First-principles data

| compound | space group | functional | remark | enthalpy of mixing ΔH_mix with respect to pure Fm-3m iridium and Fm-3m silver [meV/atom] |
|---|---|---|---|---|
| cubic AgIr3 | Pm-3m, no. 221 | WC | doubtful: it includes the strain energy of another functional's geometry | 475.5 |